DFT results

Pt2CuF12 [No. 2]
functional: r2SCAN+rVV10
molar heat capacity at constant volume at 50 K: 61 J/(mol K)
molar heat capacity at constant volume at 100 K: 147 J/(mol K)
molar heat capacity at constant volume at 200 K: 252 J/(mol K)
molar heat capacity at constant volume at 298 K: 303 J/(mol K)
molar heat capacity at constant volume at 600 K: 352 J/(mol K)
molar heat capacity at constant volume at 1000 K: 366 J/(mol K)

Co23B6 [No. 225]
functional: r²SCAN
molar heat capacity at constant volume at 50 K: 90 J/(mol K)
molar heat capacity at constant volume at 100 K: 299 J/(mol K)
molar heat capacity at constant volume at 200 K: 525 J/(mol K)
molar heat capacity at constant volume at 298 K: 615 J/(mol K)
molar heat capacity at constant volume at 600 K: 693 J/(mol K)
molar heat capacity at constant volume at 1000 K: 710 J/(mol K)

Au2ZnGeTe4 [No. 121]
functional: r2SCAN+rVV10
energy above the hull (EAH): 99 meV per atom
energy of cohesion: 3.02 eV per atom
Fermi-level density of states: 0.11 per eV per atom
unrenormalised electronic heat capacity coefficient: 2.16 mJ/(mol K²)
density: 7.32 g/cm^3
formation energy with SOC: -0.086 eV per atom

Sn3Ga2Y3 [No. 63]
functional: r²SCAN
energy above the hull (EAH): 43 meV per atom
energy of cohesion: 4.18 eV per atom
Fermi-level density of states: 0.29 per eV per atom
unrenormalised electronic heat capacity coefficient: 5.52 mJ/(mol K²)
density: 6.57 g/cm^3
formation energy with SOC: -0.701 eV per atom

Al2Ni9Ti [No. 123]
functional: r²SCAN
energy above the hull (EAH): 0.0 meV per atom
energy of cohesion: 4.92 eV per atom
Fermi-level density of states: 0.61 per eV per atom
unrenormalised electronic heat capacity coefficient: 17.4 mJ/(mol K²)
density: 7.86 g/cm^3

Sn2MnMo3C2 [No. 156], using the Mo3MnGa2C2 cell parameters
functional: PBEsol+DMFT
Sommerfeld parameter γ: 21.736 mJ/(mol K²)

NiLa3 [No. 62]
functional: r²SCAN
vibrational contribution to the entropy at 50 K: 51.2 J/(mol K)
vibrational contribution to the entropy at 100 K: 107.6 J/(mol K)
vibrational contribution to the entropy at 200 K: 172.8 J/(mol K)
vibrational contribution to the entropy at 298 K: 212.0 J/(mol K)
vibrational contribution to the entropy at 600 K: 281.2 J/(mol K)
vibrational contribution to the entropy at 1000 K: 332.0 J/(mol K)

Al2CoMn2B2 [No. 65]
functional: r²SCAN
energy above the hull (EAH): 19 meV per atom
energy of cohesion: 4.83 eV per atom
Fermi-level density of states: 0.37 per eV per atom
unrenormalised electronic heat capacity coefficient: 6.09 mJ/(mol K²)
density: 5.72 g/cm^3

Tl6Se2IBr2 [No. 12]
functional: r2SCAN+rVV10
energy above the hull (EAH): 108 meV per atom
energy of cohesion: 2.74 eV per atom
Fermi-level density of states: 0.41 per eV per atom
unrenormalised electronic heat capacity coefficient: 10.6 mJ/(mol K²)
density: 7.53 g/cm^3
formation energy with SOC: -0.494 eV per atom

Sn3Mg2Sc [No. 65]
functional: r²SCAN
energy above the hull (EAH): 81 meV per atom
energy of cohesion: 3.16 eV per atom
Fermi-level density of states: 0.43 per eV per atom
unrenormalised electronic heat capacity coefficient: 6.12 mJ/(mol K²)
density: 5.44 g/cm^3
formation energy with SOC: -0.286 eV per atom

Ni5Pt [No. 187]
functional: PBEsol+DMFT
Sommerfeld parameter γ: 150.18 mJ/(mol K²)

GaCu2Li4Ge [No. 115]
functional: r²SCAN
energy above the hull (EAH): 6 meV per atom
energy of cohesion: 2.89 eV per atom
Fermi-level density of states: 0.26 per eV per atom
unrenormalised electronic heat capacity coefficient: 4.96 mJ/(mol K²)
density: 4.73 g/cm^3

Sr2CuF8 [C2/m]
functional: r²SCAN
energy above the hull (EAH): 70 meV per atom
energy of cohesion: 4.17 eV per atom
Fermi-level density of states: 0.10 per eV per atom
unrenormalised electronic heat capacity coefficient: 2.6 mJ/(mol K²)
density: 4.65 g/cm^3

FeCo3Ga2 [P4/mmm]
functional: r²SCAN
vibrational contribution to the entropy at 50 K: 7.2 J/(mol K)
vibrational contribution to the entropy at 100 K: 40.2 J/(mol K)
vibrational contribution to the entropy at 200 K: 111.6 J/(mol K)
vibrational contribution to the entropy at 298 K: 163.8 J/(mol K)
vibrational contribution to the entropy at 600 K: 264.0 J/(mol K)
vibrational contribution to the entropy at 1000 K: 339.6 J/(mol K)

CuZr3C [No. 63]
functional: r2SCAN, harmonic, at constant volume
r2SCAN harmonic phonon heat capacity at 298 K: 110.0 J/(mol K)

Bi3InTe6 [R3m]
functional: r2SCAN+rVV10
molar heat capacity at constant volume at 50 K: 155 J/(mol K)
molar heat capacity at constant volume at 100 K: 217 J/(mol K)
molar heat capacity at constant volume at 200 K: 241 J/(mol K)
molar heat capacity at constant volume at 298 K: 245 J/(mol K)
molar heat capacity at constant volume at 600 K: 248 J/(mol K)
molar heat capacity at constant volume at 1000 K: 249 J/(mol K)

AlY6Si2 [No. 71]
functional: r2SCAN, harmonic, at constant volume
r2SCAN harmonic phonon heat capacity at 298 K: 211.5 J/(mol K)

LaIrCl [P-3m1]
functional: r2SCAN+rVV10
energy above the hull (EAH): 52 meV per atom
energy of cohesion: 6.05 eV per atom
Fermi-level density of states: 0.22 per eV per atom
unrenormalised electronic heat capacity coefficient: 1.56 mJ/(mol K²)
density: 7.58 g/cm^3
formation energy with SOC: -1.661 eV per atom

Pb5CoGd [No. 123], (001) in-plane biaxial strain of +1%
functional: PBEsol+DMFT
Sommerfeld parameter γ: 18.620 mJ/(mol K²)

InPt7Pr12 [No. 140]
functional: r²SCAN
remark: 4f levels left out
energy above the hull (EAH): 0.0 meV per atom
Fermi-level density of states: 0.74 per eV per atom
unrenormalised electronic heat capacity coefficient: 34.6 mJ/(mol K²)
density: 9.68 g/cm^3
formation energy with SOC: -0.947 eV per atom

TiCo2Al2 [R3m], -3% uniaxial strain along [0001], other dimensions held
functional: PBEsol+DMFT
Sommerfeld parameter γ: 23.270 mJ/(mol K²)

Mo5B2P [I4/mcm]
functional: PBEsol+DMFT
Sommerfeld parameter γ: 13.712 mJ/(mol K²)

YCo [Cmcm], on the lattice of YGe
functional: PBEsol+DMFT
Sommerfeld parameter γ: 8.600 mJ/(mol K²)

Pt2Ag5 [C2/m]
functional: r²SCAN
energy above the hull (EAH): 39 meV per atom
energy of cohesion: 3.68 eV per atom
Fermi-level density of states: 0.27 per eV per atom
unrenormalised electronic heat capacity coefficient: 4.41 mJ/(mol K²)
density: 13.3 g/cm^3
formation energy with SOC: 0.004 eV per atom

Pb2Mg2Ba [No. 129]
functional: r²SCAN
energy above the hull (EAH): 0.0 meV per atom
energy of cohesion: 2.73 eV per atom
Fermi-level density of states: 0.24 per eV per atom
unrenormalised electronic heat capacity coefficient: 2.85 mJ/(mol K²)
density: 6.52 g/cm^3
formation energy with SOC: -0.531 eV per atom
observed: density = 6.5 g/cm³ (CaBe2Ge2 type, measured density)

AlZn5Ag [No. 15]
functional: r²SCAN
energy above the hull (EAH): 82 meV per atom
energy of cohesion: 1.92 eV per atom
Fermi-level density of states: 0.21 per eV per atom
unrenormalised electronic heat capacity coefficient: 3.50 mJ/(mol K²)
density: 6.97 g/cm^3

SnCoY [No. 189]
functional: r²SCAN
energy above the hull (EAH): 133 meV per atom
energy of cohesion: 4.47 eV per atom
Fermi-level density of states: 0.46 per eV per atom
unrenormalised electronic heat capacity coefficient: 3.27 mJ/(mol K²)
density: 7.31 g/cm^3
formation energy with SOC: -0.436 eV per atom

Re2Os2Al3 [I4/mmm]
functional: a learned potential, quasi-harmonic to first order, at constant pressure, on a structure that the potential relaxed and DFT didn't
heat capacity at constant pressure at 300 K by a learned potential: 157.5 J/(mol K)

TiMoAs [P-62m]
functional: PBEsol+DMFT
Sommerfeld parameter γ: 2.460 mJ/(mol K²)

Ir2RuW [No. 63]
functional: PBEsol+DMFT
Sommerfeld parameter γ: 3.668 mJ/(mol K²)

AuYCsTe3 [No. 63]
functional: r2SCAN+rVV10
energy above the hull (EAH): 50 meV per atom
energy of cohesion: 3.83 eV per atom
Fermi-level density of states: 0.43 per eV per atom
unrenormalised electronic heat capacity coefficient: 6.12 mJ/(mol K²)
density: 6.39 g/cm^3
formation energy with SOC: -1.095 eV per atom

Co3Si [No. 225]
functional: r²SCAN
energy above the hull (EAH): 0.0 meV per atom
energy of cohesion: 4.95 eV per atom
Fermi-level density of states: 0.70 per eV per atom
unrenormalised electronic heat capacity coefficient: 6.64 mJ/(mol K²)
density: 7.99 g/cm^3